First-principles data

1. C8H12S4 [P-1], at 0.5 GPa: r²SCAN+D3(BJ) volume per atom 10.5 A^3/atom
2. rhombohedral Be1 Mn1 S2 [R3m, no. 160]: DFT-r2SCAN K0 71 GPa
3. rhombohedral Ba4 O6 Pt1 [R-3c, no. 167]: DFT-r2SCAN (remark: without LO-TO splitting) highest-frequency Γ mode without LO–TO splitting 513 cm⁻¹
4. Ca2Y [P-3m1]: DFT-r2SCAN volume per atom 39.3 A^3/atom
5. ZnCN3H6I3 [P1]: r²SCAN+rVV10 n-type DOS effective mass 0.39 mₑ, electron effective density of states (Nc) at 300 K 6.1e+18 cm⁻³, energy difference between the first and second conduction bands 1.54 eV, hole effective mass 1.2 mₑ, effective hole mass for density of states calculations 4.1 mₑ, VB effective density of states at 300 K 2.1e+20 cm⁻³
6. monoclinic Br8 K1 Sr2 Y1 [P2/m, no. 10]: r²SCAN+rVV10 formation enthalpy -2.21 eV atom⁻¹
7. orthorhombic Ag1 Al1 Mg2 Te4 [Pmn21, no. 31]: HSE06+D3 volume per atom 30.7 A^3/atom
8. rhombohedral Ge1 O3 Pb1 [R-3, no. 148]: DFT-r2SCAN NN Ge–O separation 1.74 Å, NN Pb–O separation 2.27 Å
9. triclinic Nb2 S9 [P-1, no. 2], substitutional N impurity at the S site, on the 2i (0.01, 0.58, 0.79) site: DFT-HSE06 (0/-) level relative to the valence band maximum 0.76 eV, (0/-) level's depth below the conduction band minimum 1.28 eV
10. rhombohedral Fe1 Rh4 Si2 [R-3m, no. 166], (01-12) slab, top layer 2 Rh, then 2 Si: DFT-r2SCAN WF 4.62 eV
11. melt-quenched amorphous Hf-Zr-Lu-Si-O-N (cation ratio Hf:Zr:Lu:Si = 51:29:12:8, N/(N+O) = 0.29): r²SCAN+rVV10 (remark: a learned potential made the glass) specific heat capacity in the harmonic approximation at 100 K 0.128 J/(g K), specific heat capacity in the harmonic approximation at 150 K 0.189 J/(g K), specific heat capacity in the harmonic approximation at 200 K 0.238 J/(g K), specific heat capacity in the harmonic approximation at 250 K 0.275 J/(g K), specific heat capacity in the harmonic approximation at 300 K 0.302 J/(g K), specific heat capacity in the harmonic approximation at 400 K 0.337 J/(g K)
12. Rb2PtF6 [Fm-3m]: GLLB-SC theoretical lowest direct band-gap energy E_dir 4.742 eV
13. orthorhombic Al1 Hf2 Si1 [Amm2, no. 38]: DFT-r2SCAN ρ 9.52 g/cm3, signed distance to the hull of all other phases (positive above) 51 meV per atom, energy of cohesion 5.91 eV atom⁻¹, total density of states (TDOS) at EF 0.47 per eV per atom
14. Gd4N2SeS2 [C2/m], 155Gd Mössbauer spectrum: DFT-r2SCAN average Mössbauer isomer shift (IS) referenced to a source in a matrix of SmPd3 0.48 mm/s
15. cubic Ca1 Si1 Sr1 [F-43m, no. 216], (110) slab, 5.2 Å slab: DFT-HSE06 theoretical lowest direct band-gap energy E_dir 0.928 eV
16. tetragonal Ga2 Ni1 Rh4 Y1 [P4/mmm, no. 123]: DFT-r2SCAN bulk resistivity times mean free path along the axis where the product is largest 53.9 ×10⁻¹⁶ Ω m²